We ran r2SCAN on Tl2SrO4 in Pnma (evaluated at temperature T = 300 K) and found that its a-axis lattice thermal conductivity is 1.9 W/mK, its b-axis lattice thermal conductivity is 3.7 W/mK and its κL along c is 1.9 W/mK.
We ran r2SCAN+U on wolframite-type manganese molybdate (evaluated at temperature T = 300 K) and found that its κL is 4.8 W/mK, its κL (isotopically pure) is 4.8 W/mK, its lattice thermal conductivity κL for 100 nm grains is 3.9 W/mK, its lattice heat diffusivity is 1.7 mm²/s, its volumetric heat capacity at constant volume is 2.73 MJ/(m³ K) and its anharmonic phonon linewidth as a percentage of phonon frequency (weighted by heat capacity) is 2.4.
When PtSnS in Pca2_1 (evaluated at temperature T = 300 K) is calculated with r2SCAN, the a-axis lattice thermal conductivity is 13 W/mK, the b-axis lattice thermal conductivity is 11 W/mK and the κL along c is 15 W/mK.
We ran r2SCAN on SrAgScSe3 in P21/m (at 300 K) and found that its a-axis lattice thermal conductivity is 1.0 W/mK, its b-axis lattice thermal conductivity is 1.6 W/mK and its κL along c is 0.93 W/mK.
We ran r2SCAN on Ca3InN3 in Cmcm (at 600 K) and found that its a-axis lattice thermal conductivity is 2.8 W/mK, its b-axis lattice thermal conductivity is 2.4 W/mK and its κL along c is 3.0 W/mK.
When Mn2FeNbO6 in R3 (evaluated at temperature T = 600 K) is calculated with r2SCAN+U, the a-axis lattice thermal conductivity is 2.9 W/mK, the b-axis lattice thermal conductivity is 2.9 W/mK and the κL along c is 2.6 W/mK.
When lithium zinc germanate (Li2ZnGeO4) in Pc (evaluated at temperature T = 300 K) is calculated with r2SCAN, the κL is 14 W/mK, the κL (isotopically pure) is 14 W/mK, the lattice thermal conductivity κL for 100 nm grains is 6.7 W/mK, the lattice heat diffusivity is 4.9 mm²/s, the volumetric heat capacity at constant volume is 2.79 MJ/(m³ K) and the anharmonic phonon linewidth as a percentage of phonon frequency (weighted by heat capacity) is 1.1.
When Mg2AlO2(BO3) in Pbam (evaluated at temperature T = 300 K) is calculated with r2SCAN, the κL is 19 W/mK, the κL (isotopically pure) is 20 W/mK, the lattice thermal conductivity κL for 100 nm grains is 14 W/mK, the lattice heat diffusivity is 6.6 mm²/s, the volumetric heat capacity at constant volume is 2.94 MJ/(m³ K) and the anharmonic phonon linewidth as a percentage of phonon frequency (weighted by heat capacity) is 0.99.
When BaAs2O6 in P6_3/mcm (evaluated at temperature T = 600 K) is calculated with r2SCAN, the κL is 6.2 W/mK, the κL (isotopically pure) is 6.2 W/mK, the lattice thermal conductivity κL for 100 nm grains is 4.9 W/mK, the lattice heat diffusivity is 2.2 mm²/s, the volumetric heat capacity at constant volume is 2.78 MJ/(m³ K) and the anharmonic phonon linewidth as a percentage of phonon frequency (weighted by heat capacity) is 2.2.
When PdSnF6 in P-31c (at 300 K) is calculated with r2SCAN, the κL is 4.2 W/mK, the κL (isotopically pure) is 4.2 W/mK, the lattice thermal conductivity κL for 100 nm grains is 3.1 W/mK, the lattice heat diffusivity is 1.6 mm²/s, the volumetric heat capacity at constant volume is 2.54 MJ/(m³ K) and the anharmonic phonon linewidth as a percentage of phonon frequency (weighted by heat capacity) is 2.9.
We ran r2SCAN on La2GaAlO6 in C2/m (evaluated at temperature T = 300 K) and found that its a-axis lattice thermal conductivity is 4.6 W/mK, its b-axis lattice thermal conductivity is 5.5 W/mK and its κL along c is 5.8 W/mK.
When ordered Ba0.25Sr0.75O in Cmmm (evaluated at temperature T = 300 K) is calculated with r2SCAN, the κL is 4.2 W/mK, the κL (isotopically pure) is 4.2 W/mK, the lattice thermal conductivity κL for 100 nm grains is 2.8 W/mK, the lattice heat diffusivity is 2.0 mm²/s, the volumetric heat capacity at constant volume is 2.07 MJ/(m³ K) and the anharmonic phonon linewidth as a percentage of phonon frequency (weighted by heat capacity) is 4.3.
We ran r2SCAN+rVV10 on Sr2Ca2SbAsO in I4mm (at 600 K) and found that its a-axis lattice thermal conductivity is 2.2 W/mK, its b-axis lattice thermal conductivity is 2.2 W/mK and its κL along c is 1.1 W/mK.
We ran r2SCAN on AgScHfS4 in Imma (evaluated at temperature T = 300 K) and found that its κL is 2.6 W/mK, its κL (isotopically pure) is 2.6 W/mK, its lattice thermal conductivity κL for 100 nm grains is 1.7 W/mK, its lattice heat diffusivity is 1.5 mm²/s, its volumetric heat capacity at constant volume is 1.73 MJ/(m³ K) and its anharmonic phonon linewidth as a percentage of phonon frequency (weighted by heat capacity) is 2.5.
When orthorhombic yttrium cobaltite (evaluated at temperature T = 300 K) is calculated with r2SCAN+U, the κL is 11 W/mK, the κL (isotopically pure) is 11 W/mK, the lattice thermal conductivity κL for 100 nm grains is 6.7 W/mK, the lattice heat diffusivity is 3.6 mm²/s, the volumetric heat capacity at constant volume is 3.01 MJ/(m³ K) and the anharmonic phonon linewidth as a percentage of phonon frequency (weighted by heat capacity) is 1.2.
When ordered Zr0.5Ti0.5S3 in Pm (evaluated at temperature T = 600 K) is calculated with r2SCAN+rVV10, the a-axis lattice thermal conductivity is 3.0 W/mK, the b-axis lattice thermal conductivity is 5.4 W/mK and the κL along c is 0.78 W/mK.
We ran r2SCAN on AgPtIrO6 in P-31c (evaluated at temperature T = 600 K) (remark: metallic, and in good metals electrons carry most of the heat; the lattice part leaves out scattering by electrons, so may be too high) and found that its a-axis lattice thermal conductivity is 6.0 W/mK, its b-axis lattice thermal conductivity is 6.0 W/mK and its κL along c is 1.8 W/mK.
When Ba3PtSe2 in Immm (at 600 K) is calculated with r2SCAN+rVV10, the a-axis lattice thermal conductivity is 1.6 W/mK, the b-axis lattice thermal conductivity is 2.0 W/mK and the κL along c is 1.6 W/mK.
We ran r2SCAN on Cu2ZrTeSeS in C2/m (evaluated at temperature T = 300 K) and found that its κL is 2.2 W/mK, its κL (isotopically pure) is 2.2 W/mK, its lattice thermal conductivity κL for 100 nm grains is 1.5 W/mK, its lattice heat diffusivity is 1.3 mm²/s, its volumetric heat capacity at constant volume is 1.68 MJ/(m³ K) and its anharmonic phonon linewidth as a percentage of phonon frequency (weighted by heat capacity) is 3.1.
We ran r2SCAN+U on CoRhAsO6 in P-31c (evaluated at temperature T = 300 K) and found that its a-axis lattice thermal conductivity is 18 W/mK, its b-axis lattice thermal conductivity is 18 W/mK and its κL along c is 8.4 W/mK.
We ran r2SCAN on AgAl5S8 in F-43m (evaluated at temperature T = 600 K) and found that its κL is 1.8 W/mK, its κL (isotopically pure) is 1.8 W/mK, its lattice thermal conductivity κL for 100 nm grains is 1.5 W/mK, its lattice heat diffusivity is 0.82 mm²/s, its volumetric heat capacity at constant volume is 2.15 MJ/(m³ K) and its anharmonic phonon linewidth as a percentage of phonon frequency (weighted by heat capacity) is 4.9.
When chalcopyrite cadmium silicon arsenide (evaluated at temperature T = 600 K) is calculated with r2SCAN, the κL is 3.4 W/mK, the κL (isotopically pure) is 3.4 W/mK, the lattice thermal conductivity κL for 100 nm grains is 1.8 W/mK, the lattice heat diffusivity is 2.0 mm²/s, the volumetric heat capacity at constant volume is 1.69 MJ/(m³ K) and the anharmonic phonon linewidth as a percentage of phonon frequency (weighted by heat capacity) is 2.3.
When InPS4 in I-4 (evaluated at temperature T = 600 K) is calculated with r2SCAN, the κL is 1.7 W/mK, the κL (isotopically pure) is 1.7 W/mK, the lattice thermal conductivity κL for 100 nm grains is 1.3 W/mK, the lattice heat diffusivity is 1.1 mm²/s, the volumetric heat capacity at constant volume is 1.59 MJ/(m³ K) and the anharmonic phonon linewidth as a percentage of phonon frequency (weighted by heat capacity) is 3.4.
When Ca3NbN3 in Cmcm (evaluated at temperature T = 600 K) is calculated with r2SCAN, the a-axis lattice thermal conductivity is 2.7 W/mK, the b-axis lattice thermal conductivity is 3.2 W/mK and the κL along c is 3.6 W/mK.